Computed values

According to DFT-r2SCAN, Ti3P-type Ta₃Ge has a cell volume V (32 atoms) of 552.0 Å³ and a volume per atom of 17.25 Å³.